r²SCAN+SOC run on TaSiGe [#151], [0001] axis strained by -2.4%, remaining dimensions unchanged finished: DOS within ~0.2 eV of E_F = 0.306 states/eV per atom, energy relative to the unstrained structure = 13.38 meV/atom, longitudinal stress in uniaxial tension (+) or compression (−) = -12.33 GPa
DFT-PBEsol run on silver antimonide Ag4Sb [#12] finished: DOS within ~0.2 eV of E_F = 0.283 states/eV per atom, Hill-averaged shear modulus G_H = 24.74 GPa, E_Hill = 68.65 GPa, Poisson's ratio ν_H in the Hill approximation = 0.387, longitudinal wave speed c_L in a polycrystal = 3.653 km s⁻¹, polycrystalline transverse sound velocity = 1.566 km s⁻¹
hybrid DFT (HSE06) run on Ba2LuPdO6 [Fm-3m] finished: DOS within ~0.2 eV of E_F = 0.869 states/eV per atom
DFT (r2SCAN) run on HfTe [P-6m2] finished: DOS within ~0.2 eV of E_F = 0.112 states/eV per atom